formula & space group & functional & imaginary dielectric function ε$_{2}$ (interband only) at 0.5 eV & imaginary dielectric function ε$_{2}$ (interband only) at 0.75 eV & imaginary dielectric function ε$_{2}$ (interband only) at 1 eV & imaginary dielectric function ε$_{2}$ (interband only) at 1.25 eV & imaginary dielectric function ε$_{2}$ (interband only) at 1.5 eV & imaginary dielectric function ε$_{2}$ (interband only) at 2 eV \\
\hline
YNi2Ge2 & I4/mmm & r²SCAN & 54 & 31 & 20 & 12 & 11 & 9.1 \\